Computed values

## GeSiO4 (space group #5)
r²SCAN results
cell volume V: 469.8 Å³
number of formula units Z: 6

## MgPd8Sb2 (space group #71)
r²SCAN results
unit cell volume: 364.3 Å³
number of formula units Z: 2